DFT results

HSE06 hybrid DFT gives MnAl2TiO6 (R3) a largest magnitude of the magnetisation integrated over one Mn-centred atomic sphere of 4.12 Bohr magnetons. HSE06 hybrid DFT predicts that Cs2PbCrCl6 (I4/m) has a largest magnitude of the magnetisation integrated over one Cr-centred atomic sphere of 3.46 Bohr magnetons. HSE06 hybrid DFT gives CsBiCo2Cl8 (R-3) a largest magnitude of the magnetisation integrated over one Co-centred atomic sphere of 2.57 Bohr magnetons. HSE06 hybrid DFT gives Ra2N2I (C2/c) a largest magnitude of the magnetisation integrated over one N-centred atomic sphere of 0.13 Bohr magnetons. HSE06 hybrid DFT predicts that Ba4LaNb3O12 (Fmm2) has a largest magnitude of the magnetisation integrated over one Nb-centred atomic sphere of 0.39 Bohr magnetons. HSE06 hybrid DFT gives Rb2KV2F7 (I4/mmm) a largest magnitude of the magnetisation integrated over one V-centred atomic sphere of 2.27 Bohr magnetons. HSE06 hybrid DFT gives YFeIrO6 (P-31c) a largest magnitude of the magnetisation integrated over one Fe-centred atomic sphere of 4.07 Bohr magnetons, a largest magnitude of the magnetisation integrated over one Ir-centred atomic sphere of 1.12 Bohr magnetons and a largest magnitude of the magnetisation integrated over one O-centred atomic sphere of 0.12 Bohr magnetons. HSE06 hybrid DFT predicts that CaMnP2O7 (P21/c) has a largest magnitude of the magnetisation integrated over one Mn-centred atomic sphere of 4.30 Bohr magnetons. HSE06 hybrid DFT gives MnCr3P6Te2O24 (P1) a largest magnitude of the magnetisation integrated over one Mn-centred atomic sphere of 4.04 Bohr magnetons, a largest magnitude of the magnetisation integrated over one Cr-centred atomic sphere of 2.48 Bohr magnetons and a largest magnitude of the magnetisation integrated over one Te-centred atomic sphere of 0.19 Bohr magnetons. HSE06 hybrid DFT gives Rb2PbCuF6 (I4/m) a largest magnitude of the magnetisation integrated over one Cu-centred atomic sphere of 0.82 Bohr magnetons. HSE06 hybrid DFT gives RbSrVCl6 (P312) a largest magnitude of the magnetisation integrated over one V-centred atomic sphere of 1.76 Bohr magnetons. HSE06 hybrid DFT gives Cs2MgVCl6 (P-3m1) a largest magnitude of the magnetisation integrated over one V-centred atomic sphere of 2.48 Bohr magnetons. HSE06 hybrid DFT gives CaIr2O6 (Pnma) a largest magnitude of the magnetisation integrated over one Ir-centred atomic sphere of 0.75 Bohr magnetons and a largest magnitude of the magnetisation integrated over one O-centred atomic sphere of 0.36 Bohr magnetons. HSE06 hybrid DFT gives Na3MnIn3O8 (R-3m) a largest magnitude of the magnetisation integrated over one Mn-centred atomic sphere of 2.77 Bohr magnetons. HSE06 hybrid DFT gives AcBiCr2O6 (R3) a largest magnitude of the magnetisation integrated over one Cr-centred atomic sphere of 2.43 Bohr magnetons. HSE06 hybrid DFT gives AgCu5Cl12 (P-1) a largest magnitude of the magnetisation integrated over one Cu-centred atomic sphere of 0.66 Bohr magnetons, a largest magnitude of the magnetisation integrated over one Ag-centred atomic sphere of 0.40 Bohr magnetons and a largest magnitude of the magnetisation integrated over one Cl-centred atomic sphere of 0.19 Bohr magnetons.